Simulation summary

r2SCAN+rVV10 gives Zn(0001) on B-ended W2B(001) (CuAl2 structure) a work of separation of 2.09 J/m², a work of adhesion (at most twice the metal's surface energy) of 1.15 J/m², a contact angle of 0 degrees and a spacing of 1.59 Å. r2SCAN+rVV10 gives cubic Ge (110)/tetragonal Ga2AsP (112) [zincblende (110)], fit 2 a work of separation of 2.20 J/m² and a shortest distance across of 2.36 Å. r2SCAN+rVV10 predicts that Pt (001) on top of fluorite-type CeO2 (110) (remark: this method failed a lab check: a work of adhesion's change between two substrates) has a work of separation of 1.66 J/m², a work of adhesion (at most twice the metal's surface energy) of 1.66 J/m² and a contact angle of 110 degrees. r2SCAN+rVV10 predicts that tetragonal HfO2 (100)/hexagonal ZnO (11-20), fit 2 has a work of separation of 1.72 J/m², a shortest distance across of 1.96 Å and an interface dipole of -0.639 eV. r2SCAN+rVV10 predicts that hexagonal Tm (0001)/cubic CdTe (110) (remark: this method failed a lab check: work of separation) has a work of separation of 1.86 J/m². r2SCAN+rVV10 gives cubic PbS (100)/cubic CaTe (100) a work of separation of 0.437 J/m², a shortest distance across of 2.88 Å and an interface dipole of -0.119 eV. r2SCAN+rVV10 predicts that fluorite-type NiSi2 (110)/tetragonal BaTiO3 (100) (remark: this method failed a lab check: work of separation) has a work of separation of 1.14 J/m². r2SCAN+rVV10 predicts that orthorhombic Te2SO7 (010)/hexagonal CdSe (10-10) has a work of separation of 0.129 J/m², a shortest distance across of 3.15 Å and an interface dipole of -0.199 eV. r2SCAN+rVV10 predicts that I-42m Cu2ZnGeSe4(001) on F-43m ZnSe(100) has a work of separation of 1.11 J/m², a shortest distance across of 2.38 Å and an interface dipole of -0.585 eV. r2SCAN+rVV10 predicts that bcc Cs (111)/L12 Ni3Si (111) has a work of separation of 1.39 J/m², a shortest distance across of 3.17 Å and a contact potential of -3.14 eV. r2SCAN+rVV10 gives monoclinic Nb2Se3 (10-1)/half-Heusler TaRuSb (110) (remark: this method failed a lab check: work of separation) a work of separation of 1.24 J/m². r2SCAN+rVV10 gives P21/m Bi2In4S9(001) on Fdd2 Sr3P4(010) a work of separation of 0.87 J/m², a shortest distance across of 2.59 Å and an interface dipole of 1.28 eV. r2SCAN+rVV10 gives tetragonal Hf2Ge (112)/fcc Au (111) a work of separation of 3.40 J/m², a shortest distance across of 2.55 Å and a contact potential of -2.06 eV. r2SCAN+rVV10 gives cubic RhSi (110)/orthorhombic MoO3 (100) (remark: this method failed a lab check: work of separation) a work of separation of 1.18 J/m². r2SCAN+rVV10 predicts that cubic Cs2PtCl6 (110)/cubic C (110) has a work of separation of 0.236 J/m² and a shortest distance across of 1.91 Å. r2SCAN+rVV10 predicts that trigonal CaCd2P2 (0001)/cubic CdS (111)A has a work of separation of 0.995 J/m², a shortest distance across of 2.67 Å and an interface dipole of -0.327 eV. r2SCAN+rVV10 gives rhombohedral LiNbO3 (11-20)/monoclinic ZrSe3 (001) a work of separation of 0.29 J/m², a shortest distance across of 3.00 Å and an interface dipole of 0.72 eV. r2SCAN+rVV10 predicts that tetragonal SnO2 (101)/orthorhombic As2SO6 (001) has a work of separation of 0.659 J/m², a shortest distance across of 1.96 Å and an interface dipole of -0.191 eV. r2SCAN+rVV10 predicts that tetragonal Hf2Si (101)/cubic ZnSe (110) (remark: this method failed a lab check: work of separation) has a work of separation of 1.59 J/m². r2SCAN+rVV10 gives cubic BaF2 (110)/cubic La2Hf2O7 (110) a work of separation of 0.651 J/m², a shortest distance across of 2.23 Å and an interface dipole of -0.969 eV. r2SCAN+rVV10 predicts that cubic VN (100)/orthorhombic CrB (010) has a work of separation of 5.60 J/m², a shortest distance across of 1.90 Å and a contact potential of -0.474 eV. r2SCAN+rVV10 gives Ru(0001) on Ta-ended TaN(10−12) (tungsten carbide structure) a work of separation of 4.89 J/m², a work of adhesion (at most twice the metal's surface energy) of 4.89 J/m², a contact angle of 59.4 degrees and a spacing of 1.76 Å. r2SCAN+rVV10 predicts that orthorhombic Cu3Sn (100)/TiSi2-type RuAl2 (001) (remark: this method failed a lab check: work of separation) has a work of separation of 2.91 J/m². r2SCAN+rVV10 predicts that cubic Li2Se (111)/tetragonal HfO2 (101) has a work of separation of 0.715 J/m², a shortest distance across of 1.87 Å and an interface dipole of -1.09 eV. r2SCAN+rVV10 gives Cmcm ZrSi2(010) on I4/mmm MoSi2(001) a work of separation of 3.34 J/m² and a shortest distance across of 2.51 Å. r2SCAN+rVV10 predicts that trigonal Rb2PtC2 (10-10)/hexagonal BeO (10-10) has a work of separation of 0.24 J/m², a shortest distance across of 2.87 Å and an interface dipole of -0.53 eV. r2SCAN+rVV10 predicts that tetragonal Si3Ge (110) [diamond structure (100)]/orthorhombic Sr2Sn (001), fit 2 has a work of separation of 1.41 J/m², a shortest distance across of 2.55 Å and an interface dipole of 2.09 eV. r2SCAN+rVV10 predicts that fcc Al (111)/β-Ta2N (0001), fit 4 has a work of separation of 4.29 J/m², a shortest distance across of 2.65 Å and a contact potential of -0.700 eV. r2SCAN+rVV10 gives P63mc InN(11-20) on P4mm BaTiO3(110) a work of separation of 1.35 J/m², a shortest distance across of 2.05 Å and an interface dipole of 0.576 eV. r2SCAN+rVV10 predicts that monoclinic ZnSiO3 (110)/hexagonal ZnO (10-10) has a work of separation of 1.22 J/m², a shortest distance across of 1.91 Å and an interface dipole of 0.559 eV. r2SCAN+rVV10 predicts that scheelite-type CaZnF4 (112)/rhombohedral SrNiF6 (10-10) has a work of separation of 0.533 J/m², a shortest distance across of 2.30 Å and an interface dipole of 0.199 eV. r2SCAN+rVV10 predicts that Pm-3m NdB6(111) on Pnnm Pd2B(101) has a work of separation of 2.29 J/m², a shortest distance across of 1.76 Å and a contact potential of -1.06 eV.